[PBEsol] Sr3Mg2Au3Sn (space group Amm2, orthorhombic), (110)-oriented surface, 8.2 Å thick layer: DOS within ~0.2 eV of E_F = 0.557 states/eV per atom